Calculated properties

DFT (r2SCAN) predicts that GaIn2LaO6 (R-3) has an ε(0) of 14.

r2SCAN+rVV10 gives RbTlCaCl4 (I4mm) a Ca-site Vzz of -0.014 ×10²¹ V/m², a Ca quadrupolar asymmetry parameter ηQ of 0.00, a magnitude of e²qQ/h at the Ca site of 0.014 MHz and a maximum calcium nuclear quadrupole resonance (NQR) frequency of 0.003 MHz.

DFT (r2SCAN) predicts that AgHfSc (C2/m) has a Sc 3d partial density of states at the Fermi level per eV per Sc atom of 0.75, a Hf 5d partial density of states at the Fermi level per eV per Hf atom of 0.71 and an Ag 4d partial density of states at the Fermi level per eV per Ag atom of 0.033.

r2SCAN+U gives MgMnO6Ti2 (R3) an isochoric specific heat capacity (298 K) of 0.688 kJ/(kg K).

DFT (r2SCAN) gives AsGe2V5 (I4/mcm) a V 3d partial density of states at the Fermi level per eV per V atom of 1.15, a Ge 4s partial density of states at the Fermi level per eV per Ge atom of 0.004, a Ge 4p partial density of states at the Fermi level per eV per Ge atom of 0.099, an As 4s partial density of states at the Fermi level per eV per As atom of 0.005 and an As 4p partial density of states at the Fermi level per eV per As atom of 0.064.

hybrid DFT (HSE06) predicts that carbon substituting for oxygen in wolframite-type magnesium tungstate (P2/c) (site 4g at 0.28 0.39 0.06) (remark: further charges may be stable) has a transition level (4+/2+) above Ev of 2.27 eV, a transition level (4+/2+) below Ec of 2.57 eV, a transition level (2+/0) above Ev of 3.14 eV, a transition level (2+/0) below Ec of 1.71 eV, an acceptor ionization energy (0/-) of 3.30 eV and an acceptor level (0/-) below Ec of 1.55 eV.

AMSET without the carriers' screening of phonons (r2SCAN's bands fitted to HSE06's, with spin-orbit coupling) gives InSc3Se6 (R3) a Fröhlich scattering fraction for electrons in the impurity-free crystal at 600 K of 99 %, a ratio of the maximum n-type power factor along the best axis to the worst-axis power factor at the same carrier concentration (AMSET, 600 K) of 3.4, an AMSET-calculated best-axis power factor (PF) at 600 K, maximized over electron concentration of 14.4 μW/(cm K²), an electron conductivity σn at 600 K (10¹⁹ electrons/cm³, AMSET) of 9 S/cm and an electron drift mobility μ computed using AMSET at a carrier density of 10¹⁹ cm⁻³ and 600 K of 6 cm²/(V s).

r2SCAN+rVV10 gives NaSn2As2 (R-3m) a lattice strain on going from bulk to free-standing monolayer of 1.4 %, a bulk layer spacing d of 9.14 angstrom and a shortest interlayer contact distance d_min of 3.35 angstrom.

r2SCAN+rVV10 gives As2CdLi4MgTe(11-20) surface (P3m1) an E_surf of 0.7 J/m2.

DFT (PBEsol) gives Co2FePd3 (Pmm2) a magnetization M of 1.3 μB per atom.

DFT (r2SCAN) predicts that NiS6Ta3 (P6_322) has an average net Bader charge per Ni atom of 0.79 e, an average net Bader charge per Ta atom of 1.72 e and an average net Bader charge per S atom of -0.99 e.

DFT (r2SCAN) gives Nb3O6Zr (R-3) (at 600 K) a lattice thermal conductivity along the a axis within a single 100 nm grain of 3.3 W m⁻¹ K⁻¹, an intragrain lattice thermal conductivity along b for a grain size of 100 nm of 3.3 W m⁻¹ K⁻¹ and a lattice contribution to the thermal conductivity along c within one grain of size 100 nm of 3.8 W m⁻¹ K⁻¹.

PET-MAD-S 1.6+D3(BJ) (machine-learned potential) predicts that RbAu3Se2 (P-3m1) has a heat of formation of -0.5 eV per atom.

DFT (r2SCAN) predicts that HfB2O5 (P21/c) has a VB1–VB2 splitting of 0.00 eV.

r2SCAN+rVV10 predicts that ThTe2At2 (C2/m) has a nearest-neighbour spacing d(Te–Te) of 2.74 angstrom, a minimum thorium–tellurium bond distance d_min of 3.20 angstrom and a minimum thorium–astatine bond distance d_min of 3.25 angstrom.

DFT (r2SCAN) gives CrTa4W3 (P4/mmm) a K0 of 233 GPa.